According to r2SCAN, intermetallic Ti3MoNi [Cmcm, No. 63] has a ρ × λ (worst axis) of 28.5 ×10⁻¹⁶ Ω m².

According to r2SCAN, intermetallic Y4PdAg [F-43m, No. 216] has a CIELAB lightness L* of 80, an a* of -2, a yellowness (b*) of -3 and a chroma (C*ab) of 4.

At the r2SCAN level, La2PdPt6B [R-3m] shows an intensity reflection coefficient at 450 nm of 46 %, an intensity reflection coefficient at 550 nm of 53 %, an intensity reflection coefficient at 633 nm of 55 % and an intensity reflection coefficient at 650 nm of 55 %.

According to r2SCAN+rVV10, without spin-orbit coupling, averaged at 300 K, over all directions, sodium praseodymium oxide (NaPrO2) [I4_1/amd, No. 141] has a mean hole effective mass mh* of 0.98 m0.

At the r2SCAN+rVV10 level, gallium tin selenide (Ga4SnSe7) [Pc, No. 7] (remark: without LO-TO splitting) shows a maximum zone-center phonon frequency (no LO-TO splitting) of 291 cm^-1.

At the PBEsol level, MgSrRh4 [F-43m] shows a minimum optical phonon frequency ω_min at the Γ point (imaginary modes negative) of 76.48 cm^-1.

At the r2SCAN+U level, BiCrAsO6 [C2, No. 5] shows a net spin moment of 0.00 μB per atom.

At the r2SCAN level, intermetallic ScV2Pd9 [P4/mmm, No. 123] shows a Sc 3d PDOS at EF (states/eV/Sc atom) of 0.20, a V 3d PDOS at EF (states/eV/V atom) of 1.33 and a Pd 4d PDOS at EF (states/eV/Pd atom) of 0.27.

According to r2SCAN+SOC, SrLaAsTe [R3m] (remark: The undoped crystal's own electrons and holes change the coefficient by 10 μV/K or more up to 10¹⁸ per cm³ at 900 K, and the second set's often at heavier doping and lower temperature too. Those values hang on the gap, and on giving electrons and holes the same relaxation time. r2SCAN usually makes a gap too narrow. HSE06 gives these bands a gap of 1.12 eV) has an intrinsic σ/τ at 600 K of 0.00048 ×10¹⁸ per Ω m s and an intrinsic σ/τ at 900 K of 0.022 ×10¹⁸ per Ω m s.

At the r2SCAN+SOC level, Bi2Te3-type indium sesquitelluride (remark: The undoped crystal's own electrons and holes change the coefficient by 10 μV/K or more up to 10²¹ per cm³ at 300 K, up to 10²¹ at 600 K and up to 10²¹ at 900 K, and the second set's often at heavier doping and lower temperature too. Those values hang on the overlap, and on giving electrons and holes the same relaxation time. r2SCAN can close a real gap. HSE06 gives these bands no gap) shows a thermopower of the undoped material at 600 K assuming DOS-proportional scattering of -3 μV/K and a thermopower of the undoped material at 900 K assuming DOS-proportional scattering of -18 μV/K.

According to LDA, a neutral F interstitial defect (F_i) in cubic boron nitride (calculated in a cell of 54 atoms) has a total magnetic moment per cell of 1 μ_B and a largest on-site spin moment of 0.291 μ_B.

According to r2SCAN+rVV10, Fd-3m ZnAl2O4(100) on F-43m InP(100), fit 2 has a minimum interfacial distance of 2.15 Å and an interface dipole barrier of 0.756 eV.

According to r2SCAN, intermetallic Rh4PdNi [Amm2, No. 38] has a formation energy from the elements of 0.08 eV per atom.

According to r2SCAN, palladium platinum selenide (PdPt4Se8) [R-3m, No. 166] has a mean atomic volume of 22.5 Å³/atom.

At the r2SCAN+U level, CsAg2PuBr6 [P-1] shows a site-resolved magnetic moment (Pu) of 4.82 μ_B.

According to HSE06, Tl2CS3 [C2/c] has a formation energy from the elements of -0.10 eV per atom. In the lab, Tl2CS3 (phase not stated) shows a formation enthalpy of -87.9 kJ/mol (298 K).

According to r2SCAN, CoRh2Ir9 [P4/mmm] has a modulus of rigidity (G) of 208 GPa, an E-modulus of 518 GPa, a lateral contraction ratio ν of 0.25, a ρ of 19.9 g/cc, a hydrostatic bulk modulus of 342 GPa and a universal anisotropy index (5G_V/GR + KV/KR − 6) of 0.22.

According to r2SCAN, intermetallic BaCa2YPt [P4/mmm, No. 123] has an unscreened intraband plasma energy of 2.40 eV, a lowest unscreened intraband plasma energy over electric-field directions of 2.28 eV, an energy of the lowest-lying plasmon of 7.69 eV, a −ε′/ε″ (633 nm) of 0.19, a solar absorptance of an opaque sample of 46 % and a visible transmittance T_vis at a film thickness of 10 nm of 39 %.

At the r2SCAN level, the Mg2AlAsN4 (0 1 0) surface [Pmn2_1, No. 31] shows a surface energy σ of 1.47 J/m^2.

At the r2SCAN+rVV10 level, lanthanum gold nitride (La2AuN) [Pnma, No. 62] shows a CIELAB lightness L* of 60, an a* of 8, a yellowness (b*) of 6 and a chroma (C*ab) of 10.

According to r2SCAN, intermetallic Mg14NiBi [P-6m2, No. 187] has a real part of the dielectric function at 633 nm of -27 and an Im(ε) at 633 nm of 25.

According to DD-RSH-CAM, substitutional Sb on the Ge site (Sb_Ge) in orthorhombic calcium metagermanate perovskite has an E(0/+) - E_VBM of 5.15 eV and a donor ionization energy (0/+) of 0.02 eV.

At the r2SCAN level, intermetallic SrPt2Zn2 [P4/nmm, No. 129] shows a width of the hyperbolic region of 0.00 eV and a mean ε2 over 800–2500 nm (interband only, no Drude term) of 36.

At the HSE06 level, In3Ga2BP6 [P3m1, No. 156] (in the In3Ga2BAs6 lattice) shows a calculated band-gap energy of 0.43 eV.

At the r2SCAN+rVV10 level, the Hg3ZrS2Cl6 (1 1 -1) surface [P2_1/c, No. 14] (top layer Hg, then Cl) shows a surface energy σ of 0.31 J/m^2.

At the HSE06 level, antisite Mo on the S sublattice (Mo_S) in 2H-moly disulfide [P6_3/mmc, No. 194] (remark: The perfect crystal gains by a distortion that a defect or a carrier set off in another calculation, so it is probably unstable at 0 K, and these numbers are for the undistorted form) shows an E(0/+) - E_VBM of 0.39 eV and a donor ionization energy (0/+) of 0.95 eV.

At the r2SCAN level, BaCaGe4 [Immm] shows an average Ba Bader charge of 1.22 e, an average Ca Bader charge of 1.42 e and an average Ge Bader charge of -0.66 e.

According to PET-OMat-S (machine-learned potential), hafnium zirconium titanium nitride (Hf3ZrTi2N6) [P4/mmm, No. 123] has an elastic constant C44 of 110.5 GPa, a Poisson's ratio (Voigt–Reuss–Hill average) of 0.267, an isotropic aggregate VP of 6.632 km/s, a S-wave velocity of the polycrystalline material of 3.739 km/s and a Debye temperature from elastic constants of 554.0 K.

According to r2SCAN, lithium thallium fluoride (Li4TlF7) [F-43m, No. 216] has an average on-site IFC (Li) of 87 N/m, an average on-site IFC (Tl) of 308 N/m and an average on-site IFC (F) of 97 N/m.

At the r2SCAN level, LaTiSbO6 [Pna2_1, No. 33] shows a density of states effective mass for electrons of 2.3 m0, a Nc at 300 K of 9e+19 cm⁻³, an E_CB2 − E_CB1 of 0.00 eV, a hole mass of 5.2 m0, a hole DOS effective mass of 6.5 m0 and an effective density of states for holes at T = 300 K of 4.2e+20 cm⁻³.

At the r2SCAN level, lanthanum gallium nitride (La6Ga2N) [C2/m, No. 12] shows an imaginary part of the interband dielectric function at 0.5 eV of 75, an imaginary part of the interband dielectric function at 0.75 eV of 44, an imaginary part of the interband dielectric function at 1 eV of 38, an imaginary part of the interband dielectric function at 1.25 eV of 30, an imaginary part of the interband dielectric function at 1.5 eV of 26 and an imaginary part of the interband dielectric function at 2 eV of 18.

At the r2SCAN level, intermetallic RhCu2 [P-3m1, No. 164] (remark: metallic, and in good metals electrons carry most of the heat) shows a κe (Wiedemann–Franz, 300 K) of 75 W/m-K, a bulk/shear modulus ratio of 2.45, a longitudinal acoustic velocity of 5.45 km/s, a transverse wave speed cT of 2.80 km/s, an average sound velocity of 3.14 km/s, a Debye temperature of 404 K and an amorphous limit of the lattice thermal conductivity of 1.1 W/m-K.